Simulation summary

Crystal & Space group & Theory & CIELAB lightness L* & a* coordinate in CIELAB color space & CIELAB b* (+ yellow, − blue) & Metric chroma C*$_{ab}$ \\
\hline
BaIrIn$_{4}$ & Pmma & r²SCAN & 81 & 0.00 & 4 & 4 \\
LiMgPd$_{4}$Sn$_{2}$ & R$\bar{3}$m & r²SCAN & 77 & 12 & 38 & 40 \\
Sr2PdGe2 & C2/m & r²SCAN & 71 & -3 & 2 & 4 \\
YRhSi$_{3}$ & Cmmm & r²SCAN & 71 & 0.00 & 0.00 & 0.00 \\
Mg$_{8}$AuAl$_{2}$ & Immm & r²SCAN & 91 & 0.00 & -2 & 2 \\
Rh$_{2}$ZnGa & Pmma & r²SCAN & 76 & -1 & 0.00 & 1 \\
MoRuP$_{2}$ & P6$_{3}$/mmc & r²SCAN & 76 & -1 & 2 & 2 \\
Cu9Au2Zn & P4/mmm & r²SCAN & 86 & 3 & 11 & 12 \\
Zn$_{3}$Ga$_{4}$Al$_{2}$ & P3m1 & r²SCAN & 97 & 0.00 & 0.00 & 0.00 \\
Hf$_{2}$Zn$_{2}$Ga & Cmmm & r²SCAN & 76 & 2 & 2 & 3 \\
ScZr5N6 & C2/m & r²SCAN & 96 & -6 & 17 & 18 \\
Au$_{4}$InSn$_{12}$ & Im$\bar{3}$ & r²SCAN & 87 & 0.00 & -2 & 2 \\